La11O24Y5 (C2), p-type carriers by HSE06 + SOC -> thermoelectric power (TEP) at 600 K with doping of 1e+18 per cubic centimetre 699 uV/K, thermoelectric power (TEP) at 600 K with doping of 1e+19 per cubic centimetre 501 uV/K, thermoelectric power (TEP) at 600 K with doping of 1e+20 per cubic centimetre 307 uV/K, thermoelectric power (TEP) at 600 K with doping of 1e+21 per cubic centimetre 134 uV/K
amorphous Ta0.2857O0.7143, Al interstitial, ⟨…⟩ over sites by HSE06 hybrid DFT (remark: this method missed its lab check; a learned potential made the glass; only 1 of 6 sites gave a value) -> vertical (Franck–Condon) +2 → +3 transition level above the VBM 2.63 eV, vertical trap depth below the conduction band edge for q = +2 → +3 2.25 eV, vertical (Franck–Condon) +1 → +2 transition level above the VBM 2.89 eV, vertical trap depth below the conduction band edge for q = +1 → +2 1.99 eV
(01-12) Ag3MnS8Sc3 surface (R-3m), outermost layer S, subsurface S and Ag2Sc2 and, on the other side, outermost layer AgMnScS4, subsurface S by r2SCAN meta-GGA -> mean tensile surface stress τ (in-plane average) 1.3 N/m
B4HfY (P6/mmm) by r2SCAN meta-GGA -> V/N 10.9 Å^3/atom
PdRh2Ru (R-3m) by HSE06 hybrid DFT -> calculated bandgap energy 0.00 eV
IO9PrV2 (Pbcm) by r2SCAN meta-GGA -> electron mass parallel to the c-axis 1.8 m₀, conduction-band effective mass along a 50 m₀
fcc platinum(111) on a monoclinic nickel phosphorus trisulfide (001) substrate by r²SCAN+rVV10 (remark: this method failed a lab check: work of separation) -> work of separation 2.09 J/m^2
VRuAs (F-43m), P on As's site, in the growth that favours it most by r²SCAN with HSE06 band edges -> formation energy with the Fermi level at midgap 0.58 eV
MnZr5 (C2/m) by r2SCAN meta-GGA -> formation energy 0.08 eV/atom
PbSi5 (Fmm2) by AM05 -> calculated bandgap energy 0.00 eV
(10-1) C26H20N4O18Tb2 surface (P-1), outermost layer H (out of CH), subsurface 2 H (out of CH2O), O, half a plane of C2H2O2, CO (out of CH2O), C (out of CH) and C2H by r²SCAN+rVV10 -> outward relaxation of surface H atoms relative to the slab center 0.06 angstrom
GeS2Sr2Te2 (P21/m) by r²SCAN+rVV10 -> rms displacement of Sr along the a axis at 298 K 0.125 angstrom, b-axis RMS displacement of Sr at 298 K 0.130 angstrom, u_rms of Sr along c at 298 K 0.103 angstrom, rms displacement of Ge along the a axis at 298 K 0.101 angstrom, b-axis RMS displacement of Ge at 298 K 0.103 angstrom, u_rms of Ge along c at 298 K 0.100 angstrom